Simulation summary

Ag2FeSe4Sn (Pmn21), (100) surface plane, top layer half a plane of Ag2Se2, then FeSnSe2, from the bulk band edges by r²SCAN+rVV10 => conduction band minimum below the vacuum level 5.3 eV
Sr2CoSbO6 (C2/m), (001) surface, ending in half a plane of Co over O, from the bulk band edges by r²SCAN+U => conduction band minimum below the vacuum level 3.6 eV
BaBiFMg (P4/nmm), (102) surface plane, top layer MgF, then Bi, from the bulk band edges by HSE06 hybrid DFT => conduction band minimum below the vacuum level 2.3 eV
AgBr2Cs (P4/nmm), (100) surface plane, film 10.4 angstroms in thickness by DFT-LDA => conduction band minimum below the vacuum level 3.7 eV
Rb2PoCl6 (I4/m), (101) surface, 17.9 Å film by BEEF-vdW => conduction band minimum below the vacuum level 3.5 eV
O4PdSe (C2/c), (021) surface plane, top layer O, then half a plane of Pd and Se, from the bulk band edges by r2SCAN meta-GGA => conduction band minimum below the vacuum level 5.7 eV
Cu2InAlS4 (I-4), (101) surface, ending in S over In, S and Al, from the bulk band edges by HSE06 hybrid DFT => conduction band minimum below the vacuum level 4.0 eV
h-BN (P63/mmc), sheet, 1 layer by r²SCAN+rVV10 => conduction band minimum below the vacuum level 0.9 eV; vs experiment: BN (cubic, F-43m): surface electron affinity -0.3 eV
Br2Yb (Pbcn), (110) surface plane, film 10.1 angstroms in thickness by r2SCAN meta-GGA => conduction band minimum below the vacuum level 2.5 eV
RbHoSe2 (R-3m), (10-11) surface, ending in half a plane of Rb over Se, from the bulk band edges by HSE06 hybrid DFT (remark: 4f levels left out) => conduction band minimum below the vacuum level 1.9 eV
Ag3Co(CN)6 (P-31m), (0001) surface, ending in half a plane of Ag over 3 N, from the bulk band edges by r2SCAN meta-GGA => conduction band minimum below the vacuum level 3.3 eV
Al2BaO7Sb2 (R32), (01-12) surface plane, top layer SbO, then O, from the bulk band edges by r2SCAN meta-GGA => conduction band minimum below the vacuum level 2.4 eV
As2STe2 (R-3m), 2D sheet, 1-layer-thick film by HSE06+D3 => conduction band minimum below the vacuum level 3.8 eV
Ba2CaTe3 (P-3m1), (10-10) surface, ending in Te (out of BaTe) over Ba (out of BaTe) and CaTe, from the bulk band edges by r²SCAN+rVV10 => conduction band minimum below the vacuum level 4.0 eV
BiIn2Te4 (P4/nnc), (100) surface plane, top layer Te, then Te and BiIn2, from the bulk band edges by r²SCAN+rVV10 => conduction band minimum below the vacuum level 4.5 eV
AlCl4Cs (Pnma), (100) surface plane, film 17.5 angstroms in thickness by r2SCAN meta-GGA => conduction band minimum below the vacuum level 1.1 eV
Sc2Zn2O5 (P-3m1), (10-10) surface, 11.0 Å film by GGA-PBEsol => conduction band minimum below the vacuum level 3.7 eV
NaZn(SO4)F (C2/c), (100) surface, ending in O over O and NaZnSF, from the bulk band edges by r2SCAN meta-GGA => conduction band minimum below the vacuum level 2.4 eV
AlGaSSe, 2D sheet, bilayer, one layer rotated by 180°, Se directly above S by r²SCAN+D3(BJ) (remark: doubtful) => conduction band minimum below the vacuum level 3.3 eV
InGa2Al3P6 (C2), (100) surface, 11.7 Å film by r²SCAN+D4 => conduction band minimum below the vacuum level 4.3 eV
KSm(SO4)2·H2O (P21/c), (110) surface, ending in O over KO and KH, from the bulk band edges by r2SCAN meta-GGA (remark: 4f levels left out) => conduction band minimum below the vacuum level 1.0 eV
post-perovskite CaO3Sn, (130) surface plane, top layer CaO, then 2 O, from the bulk band edges by HSE06 hybrid DFT => conduction band minimum below the vacuum level 1.8 eV
LaO2 (Amm2), (010) surface plane, film 7.4 angstroms in thickness by GGA-PBEsol => conduction band minimum below the vacuum level 2.2 eV
S4SbTl3 (P-1), (1-10) surface plane, top layer Tl, then Tl and S, from the bulk band edges by r²SCAN+rVV10 => conduction band minimum below the vacuum level 3.5 eV